Calculated properties

Within the study of adsorption in BEEF-vdW (on RPBE's structures), the (011̄2) facet of trigonal HfTi₂N₃ in P3̄m1, #164 (slab: large) is found to have a spread of the adsorption energy of H over BEEF-vdW's ensemble of 0.22 eV.

The (311̄) facet of monoclinic Hf₂Ti₂N₃ in C2/m, #12 was studied in the study of adsorption in BEEF-vdW (on RPBE's structures), where its spread of the adsorption energy of H over BEEF-vdW's ensemble equals 0.13 eV.